Computed values

[r²SCAN] Ag5In in P-62m: cell volume V = 107.6 Å³, number of atoms in the cell = 6
[r²SCAN] CdIn2MgCl6 in R3: cell volume V (hexagonal axes, 30 atoms) = 777.6 Å³
[rVV10] NbSnPtTe6 in R3: cell volume V (hexagonal axes) = 824.6 Å³, number of atoms in the cell = 27, volume per atom = 30.54 Å³
[PBEsol] Ti2HfP4 in Immm: cell volume V = 211.1 Å³, number of formula units Z = 2
[PBEsol] NaTbO2 in I41/amd: cell volume V = 217.6 Å³, number of atoms in the cell = 16, volume per atom = 13.60 Å³
[r2SCAN+U] MnNiLiO4 in P-1: cell volume V (7 atoms) = 68.74 Å³, volume per atom = 9.820 Å³
[r²SCAN] TlNaRb2F6 in C2/m: cell volume V (Z = 2) = 340.0 Å³, volume per atom = 17.00 Å³
[SevenNet-0+D3(BJ) (machine-learned potential)] MgZn2S3 in C222: cell volume V (Z = 4) = 490.4 Å³, volume per atom = 20.43 Å³
[PBE+D3(BJ)] GaAuAsCl in I2_12_12_1: cell volume V (Z = 4) = 417.9 Å³
[r2SCAN+D3(BJ)] TeCl4 in I4_1/amd: cell volume V = 2343 Å³, number of atoms in the cell = 80
[PBE] MgCuPCl in Pmm2: cell volume V (4 atoms) = 91.42 Å³
[PBE] CsTl2LuF6 in Pc: cell volume V (20 atoms) = 448.4 Å³, volume per atom = 22.42 Å³